First-principles data

## rhombohedral BiFeF6 [R-3]
r2SCAN+U results
interstitial lithium storage capacity: 69 mAh/g
average voltage V_ave on Li uptake: 3.26 V